DFT results

Q: What does MACE-MPA-0 (machine-learned potential) give for ReRuRhGe [F-43m]?
A: The cell volume V (16 atoms) is 234.6 Å³ and the volume per atom is 14.66 Å³.

Q: What does PBEsol give for δ-AuSn?
A: The cell volume (Z = 2) is 90.22 Å³.

Task: estimate the r²SCAN result for LaNiSb (lanthanum nickel antimonide) [P63/mmc, hexagonal].
Answer: conventional cell volume (Z = 2) 143.0 Å³

Q: What does SevenNet-l3i5+D3(BJ) (machine-learned potential) give for Rb2KRhF6 (rubidium potassium rhodium fluoride) [Fm-3m, cubic]?
A: The unit cell volume is 724.1 Å³ and the number of formula units Z is 4.

Q: What does HSE06 give for AsNiSb [Pmn21, orthorhombic]?
A: The unit-cell volume is 109.8 Å³ and the number of formula units Z is 2.

Q: What does PBEsol give for AsBInP [P3m1, trigonal]?
A: The volume of the conventional unit cell (4 atoms) is 76.10 Å³.

Q: What does PBEsol give for the La-Sc-Cu-Ni compound LaScCu3Ni [P3m1, trigonal]?
A: The unit cell volume is 103.0 Å³, the number of atoms in the cell is 6 and the volume per atom is 17.17 Å³.

Q: What does r²SCAN+rVV10 give for BaSrZnS3 (barium strontium zinc sulfide) [Pnma, orthorhombic]?
A: The volume of the conventional unit cell is 601.2 Å³, the number of atoms in the cell is 24 and the volume per atom is 25.05 Å³.

Task: estimate the r²SCAN result for GeSiCSn [R3m].
Answer: cell volume V (hexagonal axes) 223.0 Å³, number of atoms in the cell 12 and volume per atom 18.58 Å³

Q: What does r²SCAN+D3(BJ)-ATM give for InB3Sb2As2 [Amm2]?
A: The conventional cell volume is 308.5 Å³ and the number of atoms in the cell is 16.

Q: What does SevenNet-l3i5 (machine-learned potential) give for Mg2S3TeZn2 [R3m, rhombohedral]?
A: The unit-cell volume (hexagonal axes, 24 atoms) is 575.3 Å³ and the volume per atom is 23.97 Å³.

Task: estimate the PBEsol result for MgCdZn4O6 (magnesium cadmium zinc oxide) [Cmmm, orthorhombic] (remark: doubtful: it relaxed to a cell whose proportions differ from the given one's by over 8%).
Answer: unit-cell volume (Z = 2) 248.5 Å³

Task: estimate the SevenNet-0 (machine-learned potential) result for K2MgCl4 (potassium magnesium chloride) [I4/mmm, tetragonal].
Answer: cell volume V (14 atoms) 395.7 Å³

Task: estimate the r²SCAN result for CsCl-type RuZr.
Answer: unit-cell volume (2 atoms) 34.64 Å³

Q: What does PBEsol give for In2Al6As7Sb [P3m1]?
A: The conventional cell volume is 398.0 Å³, the number of atoms in the cell is 16 and the volume per atom is 24.88 Å³.

Task: estimate the r²SCAN result for Nd3Dy3Pb2C2 [R-3m].
Answer: volume of the conventional unit cell (hexagonal axes) 754.5 Å³ and number of formula units Z 3

Q: What does r²SCAN give for the Fe-Co compound Fe3Co [Imma, orthorhombic]?
A: The volume of the conventional unit cell is 183.7 Å³ and the number of formula units Z is 4.

Q: What does PBE give for Zr6BSn2 [P-62m]?
A: The unit cell volume is 188.4 Å³ and the number of atoms in the cell is 9.

Q: What does PET-OMat-S (machine-learned potential) give for AlLaFe2O6 [R3]?
A: The volume of the unit cell (hexagonal axes, Z = 3) is 343.6 Å³ and the volume per atom is 11.45 Å³.

Q: What does r²SCAN+rVV10 give for RbGa2Ge [I4/mmm]?
A: The conventional cell volume is 518.2 Å³ and the number of formula units Z is 4.

Q: What does PBEsol give for As4Ga3In2N [R3m, rhombohedral]?
A: The unit-cell volume (hexagonal axes) is 674.8 Å³ and the number of formula units Z is 3.

Task: estimate the r²SCAN result for LiP5 [Pna21].
Answer: unit cell volume (Z = 4) 463.7 Å³

Q: What does PBEsol give for dititanium carbide [P42/mnm, tetragonal]?
A: The unit cell volume (Z = 2) is 77.22 Å³.

Task: estimate the r²SCAN result for Al3As2GaSb2 [Pm, monoclinic].
Answer: unit cell volume 207.2 Å³ and number of formula units Z 1

Task: estimate the r²SCAN result for Pd48GaP15 [Cm].
Answer: cell volume V 1879 Å³ and number of formula units Z 2

Task: estimate the r²SCAN+rVV10 result for InTaS2 (indium tantalum sulfide) [P-6m2, hexagonal].
Answer: unit cell volume (Z = 1) 79.68 Å³

Task: estimate the SCAN result for CsCl-type InRh [Pm-3m].
Answer: conventional cell volume 32.71 Å³ and number of formula units Z 1

Task: estimate the r²SCAN result for Cu2SeSnTe3Zn [Cm, monoclinic].
Answer: unit cell volume 435.3 Å³ and number of formula units Z 2

Task: estimate the r²SCAN result for the Ti-Rh-Ir-In compound TiRhIrIn [F-43m, cubic].
Answer: cell volume (16 atoms) 251.2 Å³

Q: What does PBEsol give for Pb2TiSnO6 (lead titanium tin oxide) [Pmm2, orthorhombic]?
A: The volume of the conventional unit cell (Z = 1) is 131.7 Å³ and the volume per atom is 13.17 Å³.

Task: estimate the optB88-vdW result for the Pt-Cu-Al compound PtCuAl4 [I422, tetragonal].
Answer: unit-cell volume (Z = 2) 193.2 Å³

Task: estimate the r²SCAN result for Sr6P3N [R-3].
Answer: unit cell volume (hexagonal axes, Z = 6) 1903 Å³